Computed values

- Ba3MgSi2O8 (P-3m1): HSE conventional cell volume 198.7 Å³, number of atoms in the cell 14, volume per atom 14.19 Å³
- orthorhombic HoCoO3: r²SCAN+rVV10 cell volume 199.8 Å³, number of atoms in the cell 20, volume per atom 9.990 Å³
- Cr4AgZnTe2Se6 (R3m): GGA-PBEsol cell volume (hexagonal axes, 42 atoms) 906.1 Å³
- ZrS2 (Cmc21): rVV10 unit cell volume 280.3 Å³, number of atoms in the cell 12, volume per atom 23.36 Å³
- Ta3VC4 (Pm-3m): MS2 cell volume V 84.68 Å³, number of atoms in the cell 8
- TaNbMoMn (F-43m): SevenNet-0 (machine-learned potential) unit cell volume (16 atoms) 251.6 Å³
- Na2Tl3Bi (C2/m): r²SCAN+rVV10 conventional cell volume (Z = 2) 336.4 Å³
- Zr8Si8Sb3AsTe4 (Cmm2): r²SCAN cell volume (48 atoms) 981.1 Å³
- CaGeO3 (R-3): MACE-MPA-0+D3(BJ) (machine-learned potential) volume of the conventional unit cell (hexagonal axes, 30 atoms) 353.3 Å³, volume per atom 11.78 Å³
- Ni2CuB (C2/m): r²SCAN unit-cell volume 152.0 Å³, number of atoms in the cell 16
- Cs3CuSiTe4 (P21/c): r²SCAN unit cell volume (36 atoms) 1541 Å³
- HfFePtAl (F-43m): r²SCAN cell volume V (Z = 4) 244.3 Å³
- Bi4Zr3O12 (I4/mmm): rev-vdW-DF2 unit cell volume (Z = 2) 545.2 Å³, volume per atom 14.35 Å³
- RbLiF3 (P21/c): r²SCAN unit cell volume 300.6 Å³, number of atoms in the cell 20
- SiGeO4 (Cmmm): GGA-PBE unit cell volume 107.4 Å³, number of atoms in the cell 12
- NaCaOsReO6 (P21): HSE cell volume V (20 atoms) 225.2 Å³, volume per atom 11.26 Å³